KNiO6I [No. 149] | PET-OMat-S (machine-learned potential) | volume of the conventional unit cell (Z = 1) 134.6 Å³
CaLaMnSbO6 [No. 7] | r2SCAN+U | volume of the conventional unit cell (20 atoms) 257.4 Å³
CdIn2HfO6 [P-6m2] | r2SCAN | volume of the conventional unit cell (10 atoms) 138.1 Å³ | volume per atom 13.81 Å³
V-Mn-Ir-Ni compound VMnIrNi [No. 47] | PBEsol (remark: doubtful) | volume of the conventional unit cell 48.10 Å³ | number of formula units Z 1 | volume per atom 12.03 Å³